Simulation summary

[PET-MAD-S 1.6 (machine-learned potential)] trigonal NiO6SeSr (P312): conventional cell volume = 110.9 Å³, number of atoms in the cell = 9, volume per atom = 12.32 Å³
[DFT (PBEsol)] monoclinic CaO9Sn3Sr2 (Pm): conventional cell volume = 777.4 Å³, number of formula units Z = 4
[DFT (LDA)] MoCu3Te4 (P-43m): unit-cell volume = 190.9 Å³, number of atoms in the cell = 8, volume per atom = 23.86 Å³
[DFT (LDA)] rock-salt BaS (Fm-3m): volume of the conventional unit cell = 248.1 Å³, number of atoms in the cell = 8
[r²SCAN+rVV10] rhombohedral K3SbSe4 (R3c): cell volume (hexagonal axes, 48 atoms) = 1508 Å³
[vdW-DF2] monoclinic IrO8Ru2Ti (P2/m): volume of the unit cell (12 atoms) = 137.1 Å³
[DFT (r2SCAN)] K6(SeO5)(SeO4) (P41212): unit-cell volume (Z = 4) = 1146 Å³
[RPBE] 2H-WSe2 (P63/mmc) (remark: it relaxed far from the starting structure): cell volume (Z = 2) = 170.1 Å³
[DFT (r2SCAN)] rhombohedral Al2In3N3Sb2 (R3m): unit cell volume (hexagonal axes) = 591.8 Å³, number of atoms in the cell = 30
[r²SCAN+U] triclinic BF6Ni (P-1): unit cell volume = 603.4 Å³, number of atoms in the cell = 48, volume per atom = 12.57 Å³
[PBE+U] schafarzikite-type MnO4Sb2: unit-cell volume = 483.8 Å³, number of atoms in the cell = 28
[DFT (LDA)] rhombohedral MgN2Sn (R3m): cell volume V (hexagonal axes, Z = 3) = 164.4 Å³
[DFT (PBEsol)] monoclinic Fe2O7P2 (C2/m): unit cell volume (22 atoms) = 239.6 Å³
[SevenNet-l3i5 (machine-learned potential)] rhombohedral Mg4S5Zn (R3m): unit cell volume (hexagonal axes) = 676.3 Å³, number of formula units Z = 3, volume per atom = 22.54 Å³
[DFT (r2SCAN)] Nb16InPbSi6C8 (P-6m2): volume of the unit cell (Z = 1) = 463.7 Å³
[DFT (r2SCAN)] cubic HLi3Ni (Pm-3m): unit cell volume = 56.00 Å³, number of formula units Z = 1